Simulation summary

r²SCAN+rVV10 predicts that rhombohedral Pt₂Te₄Cl (R3̄m) has a (ρλ)_max (worst transport axis) of 55.5 ×10⁻¹⁶ Ω m². r²SCAN gives ScZr3Zn4 (P4/mmm) a (ρλ)_max (worst transport axis) of 29.5 ×10⁻¹⁶ Ω m². r²SCAN gives VW2Mo3 (Cmmm) a (ρλ)_max (worst transport axis) of 9.36 ×10⁻¹⁶ Ω m². r²SCAN gives Co3Si (P63/mmc) a (ρλ)_max (worst transport axis) of 14.9 ×10⁻¹⁶ Ω m² and a current spin polarization of 72 %.